{"formula": "Mn2RhB2 (manganese rhodium boride)", "sg": "Cmmm", "xc": "MACE-MPA-0 (machine-learned potential)", "remark": "doubtful: it relaxed to a cell whose proportions differ from the given one's by over 8%", "cell volume per atom [Å³ per atom]": 9.4}
{"formula": "cubic TiN(100)/ZrSi2-type HfGe2(010) stack", "xc": "r²SCAN+rVV10", "work of separation per unit area [J/m²]": 1.67, "minimum atom–atom distance between film and substrate [angstrom]": 2.13, "work function of TiN minus that of HfGe2 [eV]": -1.06}
{"formula": "amorphous Al58Si22Sr20 oxide", "xc": "r²SCAN+rVV10", "remark": "a learned potential made the glass", "average BEC of Al [e]": 2.59, "average BEC of O [e]": -1.76, "average BEC of Si [e]": 3.04, "average BEC of Sr [e]": 2.44}
{"formula": "yttrium fluoroselenide (YSeF)", "sg": "P4/nmm", "xc": "mBEEF", "electron effective mass m* [m₀]": 0.42}
{"formula": "ClI2Pu", "sg": "Immm", "xc": "r²SCAN+rVV10", "energy above the convex hull [meV per atom]": 56, "cohesive energy [eV per atom]": 3.71, "ρ [g/cm^3]": 5.52, "ΔEf with SOC [eV per atom]": -1.692}
{"formula": "Ba3ScTa2O9 (barium scandium tantalum oxide)", "sg": "P-3m1", "case": "neutral v_Ta center, supercell size: 30 atoms, reference: pure elements", "xc": "WC", "remark": "doubtful: it includes the strain energy of another functional's geometry", "formation energy [eV]": 11.89}
{"formula": "intermetallic ScTi3Mn8", "sg": "Cm", "xc": "r2SCAN", "⟨q_Bader⟩(Sc) [e]": 1.45, "⟨q_Bader⟩(Ti) [e]": 1.12, "⟨q_Bader⟩(Mn) [e]": -0.60}
{"formula": "Co2ZnGa", "sg": "I4/mmm", "case": "(112) surface, ending in Co2ZnGa over Co2ZnGa", "xc": "r2SCAN", "specific surface energy [J/m²]": 1.64}
{"formula": "AgCd2AlO4 (silver cadmium aluminum oxide)", "sg": "I-42m", "xc": "r²SCAN + SOC", "remark": "The undoped crystal's own electrons and holes change the coefficient by 10 μV/K or more up to 10¹⁸ per cm³ at 300 K, up to 10²⁰ at 600 K and up to 10²⁰ at 900 K, and the second set's often at heavier doping and lower temperature too. Those values, of which some even have their sign reversed, hang on the gap, and on giving electrons and holes the same relaxation time. r2SCAN usually makes a gap too narrow. HSE06 gives these bands a gap of 1.34 eV", "S_undoped(300 K) [uV/K]": -307, "S_undoped(600 K) [uV/K]": -157, "S_undoped(900 K) [uV/K]": -123}
{"formula": "C17H17ClO4", "sg": "P-1", "xc": "HSE06", "calculated smallest direct gap [eV]": 3.29, "calculated band gap including spin-orbit coupling [eV]": 3.29}
{"formula": "CuPd5Te8", "sg": "F-43m", "xc": "r²SCAN+rVV10", "reflectance dip wavelength [nm]": 610, "reflectivity at the dip [%]": 54}
{"formula": "K4SrPu3O12 (potassium strontium plutonium oxide)", "sg": "R-3", "xc": "r²SCAN+U", "spontaneous magnetization [T]": 0.22}
{"formula": "Br2Co5O12Te4", "sg": "C2/c", "xc": "r²SCAN+U+rVV10", "Co-site μ_spin magnitude (incl. SOC) [μ_B]": 2.57}
{"formula": "AgReCl4 (silver rhenium chloride)", "sg": "P-1", "xc": "r²SCAN+rVV10", "calculated smallest direct gap [eV]": 1.46, "calculated band gap including spin-orbit coupling [eV]": 1.24}
{"formula": "ytterbium oxybromide (YbOBr)", "sg": "P4/nmm", "xc": "r²SCAN+rVV10", "magnitude of the Br quadrupole coupling constant [MHz]": 61.0, "frequency of the uppermost Br NQR line [MHz]": 30.5}
{"formula": "EuHfO7Si2", "sg": "C2", "xc": "r2SCAN", "elastic constant C11 [GPa]": 291, "elastic constant C12 [GPa]": 88.8, "elastic constant C13 [GPa]": 109, "elastic constant C22 [GPa]": 194, "elastic constant C23 [GPa]": 123, "elastic constant C33 [GPa]": 220}